Calculated properties

r2SCAN shifted to the HSE06 gap run on actinium nickel plutonium sulfide AcNiPuS4 [#2] finished: refractive index at 589 nm in a direction 17° from the b axis = 2.00, refractive index (589 nm, 10° from c) = 3.28, principal refractive index at 589 nm (14° from a) = 3.98
r2SCAN shifted to the HSE06 gap run on lithium protactinium selenide Li4PaSe4 [#12] finished: principal refractive index at 589 nm (27° from a) = 2.00, refractive index (589 nm, 62° from c) = 2.10, refractive index for 589 nm light polarised parallel to the b-axis = 2.12
r2SCAN shifted to the HSE06 gap run on beryllium plutonium fluoride BePuF5 [#15] finished: refractive index for 589 nm light polarised parallel to the b-axis = 1.41, refractive index (589 nm, 24° from c) = 1.42, principal refractive index at 589 nm (51° from a) = 1.47
r2SCAN+rVV10 shifted to the HSE06 gap run on AgSeCl4 [#15] finished: refractive index at 589 nm normal to the ab plane = 0.64, refractive index for 589 nm light polarised parallel to the b-axis = 2.12, refractive index along the a axis at 589 nm = 2.33
r2SCAN+U shifted to the HSE06 gap run on Cs2UI4F2 [#12] finished: refractive index (589 nm, 45° from c) = 1.69, principal refractive index at 589 nm (41° from a) = 1.82, refractive index for 589 nm light polarised parallel to the b-axis = 1.83
r2SCAN+rVV10 shifted to the HSE06 gap run on AuPS2 [#8] finished: refractive index for 589 nm light polarised parallel to the b-axis = 3.86, principal refractive index at 589 nm (48° from a) = 3.21, refractive index (589 nm, 34° from c) = 4.61
r2SCAN shifted to the HSE06 gap run on Hf2ON2 [P1] finished: principal refractive index at 589 nm (38° from a) = 2.56, refractive index (589 nm, 21° from c) = 2.58, refractive index at 589 nm in a direction 34° from the b axis = 2.60
r2SCAN shifted to the HSE06 gap run on Ce3GeO8 [#121] finished: refractive index at 589 nm (E ⊥ c) = 2.43, refractive index nc at 589 nm = 2.45
r2SCAN+rVV10 shifted to the HSE06 gap run on CH4N5Cl [#9] finished: refractive index (589 nm, 40° from c) = 1.50, refractive index for 589 nm light polarised parallel to the b-axis = 1.70, principal refractive index at 589 nm (35° from a) = 2.02
r2SCAN+U shifted to the HSE06 gap run on magnesium iron titanium oxide MgFeTiO4 [#91] finished: refractive index at 589 nm (E ⊥ c) = 2.24, refractive index nc at 589 nm = 2.19
r2SCAN+U shifted to the HSE06 gap run on VSbF5 [#15] finished: refractive index for 589 nm light polarised parallel to the b-axis = 1.65, refractive index (589 nm, 12° from c) = 1.68, principal refractive index at 589 nm (32° from a) = 1.80
r2SCAN shifted to the HSE06 gap run on lithium plutonium oxide Li5PuO5 [#12] finished: refractive index at 589 nm in a direction 5° from the b axis = 1.87, refractive index (589 nm, 28° from c) = 1.89, principal refractive index at 589 nm (49° from a) = 1.94
r2SCAN+U shifted to the HSE06 gap run on calcium nickel platinum oxide CaNiPt3O8 [#166] finished: refractive index at 589 nm (E ⊥ c) = 2.38, refractive index nc at 589 nm = 2.03
r2SCAN+rVV10 shifted to the HSE06 gap run on Cu2CdTe3O8Cl2 [#13] finished: refractive index for 589 nm light polarised parallel to the b-axis = 1.96, refractive index (589 nm, 12° from c) = 2.02, principal refractive index at 589 nm (23° from a) = 2.10
r2SCAN+rVV10 shifted to the HSE06 gap run on cesium lithium neptunium bromide Cs3Li2NpBr9 [#164] finished: refractive index at 589 nm (E ⊥ c) = 1.88, refractive index nc at 589 nm = 1.90
r2SCAN shifted to the HSE06 gap + SOC run on bismuth gallium oxide BiGaO3 [#62] finished: refractive index along the a axis at 589 nm = 2.59, refractive index for 589 nm light polarised parallel to the b-axis = 2.65, refractive index nc at 589 nm = 2.65